[r²SCAN+U+rVV10] Hg2MnF6 (space group P-1, #2): unit cell volume = 510.8 Å³, number of atoms in the cell = 36
[EAM (force field)] tetrataenite (NiFe): cell volume V (Z = 1) = 20.64 Å³
[DFT-r2SCAN] Ta8Al (space group I4/mmm): cell volume = 321.0 Å³, number of atoms in the cell = 18
[DFT-r2SCAN] Mn8CuAl3B8 (space group P2/m, #10): volume of the conventional unit cell = 193.2 Å³, number of formula units Z = 1, volume per atom = 9.660 Å³
[DFT-r2SCAN] Mn2CoBe3 (space group P63/mmc, #194): unit cell volume = 118.3 Å³, number of atoms in the cell = 12
[vdW-DF] WRe3O12 (space group Pmm2, #25): unit cell volume (Z = 1) = 217.1 Å³, volume per atom = 13.57 Å³
[DFT-PBE] NaMnVF6 (space group P-31c, #163): cell volume (Z = 2) = 231.8 Å³, volume per atom = 12.88 Å³
[r²SCAN+rVV10] PtSnSe (space group Pmn21, #31): conventional cell volume = 129.4 Å³, number of atoms in the cell = 6